Calculated properties

HfTi₂Pt₄Sb₄ (Ama2) was studied in HSE06, where its unit cell volume equals 947.7 Å³, its number of formula units Z equals 4 and its volume per atom equals 21.54 Å³.
YLuHgO₂ (I4mm) was studied in MACE-MPA-0 (machine-learned potential) (remark: doubtful: it relaxed to a cell whose proportions differ from the given one's by over 8%), where its unit cell volume equals 193.3 Å³, its number of formula units Z equals 2 and its volume per atom equals 19.33 Å³.
Ga₃AlBP₅ (R3m) was studied in r2SCAN, where its cell volume (hexagonal axes) equals 559.3 Å³ and its number of atoms in the cell equals 30.
K₂TlNpO₆ (Fm3̄m) was studied in r2SCAN, where its volume of the unit cell (40 atoms) equals 613.6 Å³.
CaLa₄Mg₂ (R3̄m) was studied in r2SCAN, where its unit cell volume (hexagonal axes) equals 729.8 Å³ and its number of formula units Z equals 3.
BaB₆ (Pm3̄m) was studied in r2SCAN, where its volume of the unit cell equals 77.70 Å³ and its number of formula units Z equals 1.
Within rVV10, Cu₅Al₃ (P3m1) is found to have a unit cell volume of 108.5 Å³ and a number of atoms in the cell of 8.
Within PBEsol, Ag₂CuAlSe₄ (I4̄) is found to have a volume of the unit cell (Z = 2) of 370.7 Å³.
AlW₂ (Fmmm) was studied in PBEsol, where its volume of the unit cell (Z = 4) equals 184.1 Å³ and its volume per atom equals 15.35 Å³.
TaSn2 (I4/mcm) was studied in r²SCAN+SOC, where its unit cell volume (12 atoms) equals 267.3 Å³ and its volume per atom equals 22.27 Å³.
YCoSi (P4/nmm) was studied in HISS (remark: doubtful: it relaxed to a cell whose proportions differ from the given one's by over 8%), where its unit-cell volume (6 atoms) equals 111.5 Å³.
Within HSE06, Hf₄AuC₂S (P6̄m2) is found to have a cell volume V of 125.3 Å³ and a number of atoms in the cell of 8.